DFT results

## Gd3Pd4Si4 (Immm)
DFT-r2SCAN results
magnetic moment: 0.00 μB/formula unit

## CsHf12In3Bi3 (C2/m)
r²SCAN+rVV10 results
net magnetic moment: 0.00 μB per formula unit

## BaSr3Nb2Mo2O12 (P-4)
r²SCAN+rVV10 results
net magnetic moment: 0.00 μB/formula unit

## Eu2 I1 O2 (P-3m1, No. 164)
DFT-r2SCAN results
remark: the magnetic order is undecided
net moment per formula unit: 13.0 μB

## Fe3 Ga2 Si1 Zr3 (P-62m, No. 189)
DFT-r2SCAN results
magnetic moment per formula unit: 0.00 μB

## Ag1 Fe1 La2 O6 (P21/c, No. 14)
DFT-PBE results
magnetic moment: 0.00 μB/formula unit

## Ba1 O8 V3 (P21/m, No. 11)
DFT-HSE06 results
magnetic moment: 0.00 μB/formula unit

## Cr1 Rh2 S4 (Fd-3m, No. 227)
DFT (LDA) results
magnetic moment: 0.00 μB per formula unit